{"formula": "orthorhombic Zr2Ir5Si3", "sg": "Cmc21", "xc": "r²SCAN", "ρλ along the worst axis [×10⁻¹⁶ Ω m²]": 73.1}
{"formula": "orthorhombic SrIn2Se4", "sg": "Fddd", "case": "Se vacancy, 32h site at (0.0, 0.09, 0.5), under the most favorable growth conditions for the defect", "xc": "r2SCAN+rVV10 with HSE06 band edges", "remark": "further charges may be stable", "defect formation energy E^f for a mid-gap Fermi level [eV]": 1.46}
{"formula": "triclinic CeHf3O8", "sg": "P1", "xc": "r²SCAN", "Ce RMS displacement per axis at 298 K [Å]": 0.059, "Hf RMS displacement per axis at 298 K [Å]": 0.056, "O RMS displacement per axis at 298 K [Å]": 0.075}
{"formula": "orthorhombic SrZnSi2", "sg": "Cmcm", "xc": "r²SCAN", "magnitude of CQ(Zn) [MHz]": 6.30, "highest Zn NQR frequency [MHz]": 1.75}